{"formula": "NiAu", "sg": "P4/nmm", "case": "at 6 GPa", "xc": "LDA+SOC", "D(E) averaged from about 0.2 eV below to about 0.2 eV above E_F [states/eV per atom]": 1.117, "largest local spin magnetic moment μ_spin [μ_B]": 0.397, "maximum on-site orbital magnetic moment (absolute value) [μ_B]": 0.041}
{"formula": "GaNbPt₆", "sg": "#123", "xc": "HSE03", "D(E) averaged from about 0.2 eV below to about 0.2 eV above E_F [states/eV per atom]": 0.163}
{"formula": "Ag₂Cu₂InMgSc₂", "sg": "#115", "xc": "DFT-LDA", "D(E) averaged from about 0.2 eV below to about 0.2 eV above E_F [states/eV per atom]": 0.537}
{"formula": "Ni3AuZn2", "sg": "P4/mmm", "xc": "r2SCAN meta-GGA", "D(E) averaged from about 0.2 eV below to about 0.2 eV above E_F [states/eV per atom]": 0.421}
{"formula": "MoSSe₃Sn", "sg": "#6", "xc": "r2SCAN meta-GGA", "D(E) averaged from about 0.2 eV below to about 0.2 eV above E_F [states/eV per atom]": 0.324}
{"formula": "TaNbSi2C4", "sg": "P3m1", "case": "-3% biaxial strain in the (10-10) plane", "xc": "r2SCAN meta-GGA", "remark": "doubtful", "D(E) averaged from about 0.2 eV below to about 0.2 eV above E_F [states/eV per atom]": 0.314}
{"formula": "AsIr₂LaSi", "sg": "#107", "xc": "r2SCAN meta-GGA", "D(E) averaged from about 0.2 eV below to about 0.2 eV above E_F [states/eV per atom]": 0.350, "free-carrier plasma energy averaged over all directions [eV]": 3.639, "basal-plane Drude plasma energy ħω_p [eV]": 3.153, "c-axis unscreened plasma energy [eV]": 4.454, "orientationally averaged ρλ figure of merit [10⁻¹⁶ Ω m²]": 19.84, "resistivity–mean free path product in the basal plane [10⁻¹⁶ Ω m²]": 23.32}
{"formula": "CuNb₂Sb₃", "sg": "#115", "case": "+0.75% axial strain in the [001] direction", "xc": "HSE06 hybrid DFT", "D(E) averaged from about 0.2 eV below to about 0.2 eV above E_F [states/eV per atom]": 0.445, "strain energy [meV/atom]": 0.922, "uniaxial stress (tension positive) [GPa]": 1.548}
{"formula": "YAuSi", "case": "(001) film, about 12 Å thick (on the ordered crystal's own axes), with Gd for the outermost Y", "xc": "HSE06 hybrid DFT", "D(E) averaged from about 0.2 eV below to about 0.2 eV above E_F [states/eV per atom]": 0.324, "degree of spin polarisation around E_F [%]": 31.21, "largest local spin magnetic moment μ_spin [μ_B]": 7.159}
{"formula": "Au", "case": "+3% axial strain in the [001] direction", "xc": "HSE06 hybrid DFT", "D(E) averaged from about 0.2 eV below to about 0.2 eV above E_F [states/eV per atom]": 0.235, "Fermi velocity averaged over the Fermi surface [10⁵ m/s]": 16.35, "strain energy [meV/atom]": 2.073, "uniaxial stress (tension positive) [GPa]": 1.128}
{"formula": "PdPt₃Te₄", "sg": "#12", "xc": "HSE06 hybrid DFT", "D(E) averaged from about 0.2 eV below to about 0.2 eV above E_F [states/eV per atom]": 0.412}
{"formula": "MoSe₂Te₂Ti", "sg": "#156", "case": "(0001) biaxial strain, ε = +0.8%", "xc": "r2SCAN meta-GGA", "remark": "doubtful: the average over energy may be far from the value at the Fermi level itself, and can even change the other way", "D(E) averaged from about 0.2 eV below to about 0.2 eV above E_F [states/eV per atom]": 0.253}
{"formula": "CaEuFe₄Si₄", "sg": "#65", "case": "(010) biaxial strain, ε = -1%", "xc": "r2SCAN meta-GGA", "remark": "doubtful: it relaxed to a cell whose proportions differ from the given one's by over 8%", "D(E) averaged from about 0.2 eV below to about 0.2 eV above E_F [states/eV per atom]": 0.613, "degree of spin polarisation around E_F [%]": 57.91, "largest local spin magnetic moment μ_spin [μ_B]": 6.658, "strain energy [meV/atom]": 1.850, "direction-averaged in-plane stress σ_ip (positive for tension) [GPa]": -2.021}
{"formula": "Y2Zn2Te", "sg": "P-6m2", "xc": "r²SCAN+rVV10", "D(E) averaged from about 0.2 eV below to about 0.2 eV above E_F [states/eV per atom]": 0.552}
{"formula": "Al4Ni3Ag", "sg": "P-4m2", "case": "+1.6% uniaxial strain along [001], other dimensions held", "xc": "DFT (PBEsol)", "D(E) averaged from about 0.2 eV below to about 0.2 eV above E_F [states/eV per atom]": 0.331, "strain energy [meV/atom]": 2.045, "uniaxial stress (tension positive) [GPa]": 3.196}
{"formula": "B19 PtV", "sg": "#51", "xc": "r2SCAN meta-GGA", "D(E) averaged from about 0.2 eV below to about 0.2 eV above E_F [states/eV per atom]": 0.949, "Fermi velocity averaged over the Fermi surface [10⁵ m/s]": 3.382, "free-carrier plasma energy averaged over all directions [eV]": 5.189, "orientationally averaged ρλ figure of merit [10⁻¹⁶ Ω m²]": 7.808}
{"formula": "WZr₄", "sg": "#87", "case": "lattice fixed to that of Ta₄W", "xc": "DFT (PBEsol)", "D(E) averaged from about 0.2 eV below to about 0.2 eV above E_F [states/eV per atom]": 1.114}
{"formula": "B₂Ir₂Sr", "sg": "#70", "case": "(001) biaxial strain, ε = +1.5%", "xc": "r2SCAN meta-GGA", "D(E) averaged from about 0.2 eV below to about 0.2 eV above E_F [states/eV per atom]": 0.172, "strain energy [meV/atom]": 5.462, "direction-averaged in-plane stress σ_ip (positive for tension) [GPa]": 3.738}
{"formula": "Al₂AsGaN₂", "sg": "#156", "xc": "SCAN", "D(E) averaged from about 0.2 eV below to about 0.2 eV above E_F [states/eV per atom]": 0.149}
{"formula": "Pt2CuIn4", "sg": "R-3m", "xc": "DFT-LDA", "D(E) averaged from about 0.2 eV below to about 0.2 eV above E_F [states/eV per atom]": 0.444}
{"formula": "CoRh₂Ru", "sg": "#166", "case": "(112̄0) face, slab thickness = 7.9 Å", "xc": "r2SCAN meta-GGA", "remark": "doubtful", "D(E) averaged from about 0.2 eV below to about 0.2 eV above E_F [states/eV per atom]": 1.159, "degree of spin polarisation around E_F [%]": -12.80, "largest local spin magnetic moment μ_spin [μ_B]": 2.180}
{"formula": "La2ScAg", "sg": "P4mm", "xc": "N12", "D(E) averaged from about 0.2 eV below to about 0.2 eV above E_F [states/eV per atom]": 1.670, "Fermi velocity averaged over the Fermi surface [10⁵ m/s]": 2.320, "free-carrier plasma energy averaged over all directions [eV]": 3.373, "basal-plane Drude plasma energy ħω_p [eV]": 3.481, "c-axis unscreened plasma energy [eV]": 3.145, "orientationally averaged ρλ figure of merit [10⁻¹⁶ Ω m²]": 12.50}
{"formula": "NbPdTa", "sg": "#129", "xc": "SG4", "D(E) averaged from about 0.2 eV below to about 0.2 eV above E_F [states/eV per atom]": 0.768}
{"formula": "Zr3TiC", "sg": "Pm-3m", "xc": "r2SCAN meta-GGA", "D(E) averaged from about 0.2 eV below to about 0.2 eV above E_F [states/eV per atom]": 1.225, "free-carrier plasma energy averaged over all directions [eV]": 3.434, "orientationally averaged ρλ figure of merit [10⁻¹⁶ Ω m²]": 11.87}